Calculated properties

Hf3 Se8 Sn1 (space group R-3m)
functional: rev-vdW-DF2
reflectance (589 nm): 34.69 %
optical constant n at 589 nm: 2.999
k (589 nm): 1.541
optical constant n at 193 nm: 1.780
k (193 nm): 2.204